Simulation summary

## tetragonal Ba3Mn2O5F2 (I4/mmm)
r2SCAN+U results
magnetic moment: 0.00 μB per atom